Computed values

r2SCAN run on Ca2SnO4 (space group Fddd) finished: unit cell volume = 862.7 Å³, number of atoms in the cell = 56, volume per atom = 15.40 Å³